crystal & space group & theory & result \\
\hline
cubic HfV4W & F-43m & optB88-vdW & unit cell volume 361.1 Å³; number of atoms in the cell 24 \\
tetragonal SrCa2F6 & I4/mmm & r2SCAN & unit cell volume 257.4 Å³; number of formula units Z 2 \\
rhombohedral Sr2ScSbO6 & R-3 & r2SCAN & unit cell volume (hexagonal axes) 391.1 Å³; number of atoms in the cell 30; volume per atom 13.04 Å³ \\
rhombohedral Co4Fe & R-3m & EAM (force field) & unit cell volume (hexagonal axes) 168.2 Å³; number of formula units Z 3 \\